DFT results

| compound | space group | system | functional | remark | result |
|---|---|---|---|---|---|
| cubic gallium monoarsenide | - | (v_As + Se_As) complex | r²SCAN | the host may rearrange around Se_As–v_As(0); Se_As–v_As can rearrange into a lower defect | metastable transition level above valence band (+1/0) 0.19 eV; metastable transition level above valence band (0/-1) 1.04 eV |
| Tl2PbBi | P4/mmm | - | r²SCAN | - | volume 31 Å³/atom |
| Zr3NbC2N2 | R-3m | - | r²SCAN | - | daylight through a 10 nm film 71 %; width of hyperbolic range 0.00 eV; mean interband ε2 from 800 to 2500 nm 23 |
| Ba2Cu4SnGe3 | P-4m2 | - | r²SCAN | - | plasma frequency 4.78 eV; rms Fermi velocity 6.40 ×10⁵ m/s; resistivity times mean free path 14.2 ×10⁻¹⁶ Ω m²; lowest plasma frequency 3.61 eV; highest plasma frequency 5.27 eV; resistivity times mean free path along best axis 11.7 ×10⁻¹⁶ Ω m² |
| Pb3CdS4 | Imm2 | (100) face, 10.1 Å film | optB86b-vdW | - | surface electron affinity 4.3 eV |
| CsAuSe3 | C2/c | - | r2SCAN+rVV10 | - | vibrational free energy (50 K) 17 meV/atom; vibrational free energy (100 K) 8 meV/atom; vibrational free energy (200 K) -26 meV/atom; vibrational free energy (298 K) -71 meV/atom; vibrational free energy (600 K) -252 meV/atom; vibrational free energy (1000 K) -554 meV/atom |
| Y5Ge2O12 | C2/m | -3.6% uniaxial strain along [100], other dimensions held | MACE-MPA-0 (machine-learned potential) | - | energy relative to the unstrained cell 14.03 meV/atom; uniaxial stress, positive in tension -9.662 GPa |
| Ca2ZnGa | Amm2 | - | r²SCAN | - | unscreened plasma energy of free electrons 3.86 eV; least unscreened plasma energy over polarisations 2.45 eV; lowest plasmon 11.04 eV; plasmonic quality −ε1/ε2 at 633 nm 0.80; sunlight absorbed by an opaque piece 36 %; daylight through a 10 nm film 42 % |
| ZnMn3O7·3H2O | R-3 | - | r2SCAN+U+rVV10 | - | layer electron affinity 3.72 eV; layer net moment 9 μB per formula unit; layer thickness between outermost nuclei 7.21 Å; layer strain when freed 0.0 %; layer spacing in the crystal 6.80 Å; shortest contact between layers 1.93 Å |
| La4AgGeO | Cmcm | - | r²SCAN | - | volume 27 Å³/atom |
| Cu7Ag | P4/mmm | - | r²SCAN | - | interband ε2 (3 eV) 6.3; interband ε2 (5 eV) 6.5 |
| perovskite GdScO3 (110) deposited on rhombohedral CaPdF6 (01-12) | - | - | r2SCAN+rVV10 with HSE06 band edges | 4f levels left out | valence offset (film less substrate) 2.91 eV; conduction offset (film less substrate) 4.76 eV |
| Cs2USeBr5 | I4mm | - | r2SCAN+U shifted to the HSE06 gap | - | refractive index at long wavelengths 1.93; electronic permittivity 3.71; refractive index at 589 nm 2.06; birefringence at long wavelengths 0.170; birefringence at 589 nm 0.281; onset of direct absorption at 1 per μm 2.45 eV |
| TaW3 | Fm-3m | - | PBEsol + SOC | - | superconducting temperature at other mu star (0.10) 0.00 K; superconducting temperature at other mu star (0.16) 0.00 K |
| Pd3P | Pnma | (110) face | r²SCAN | - | surface energy 1.3 J/m2 |
| Ta2NbC3 | Immm | (001) face, terminated by a half-occupied layer of NbC over TaC | r²SCAN | - | surface energy 2.4 J/m2 |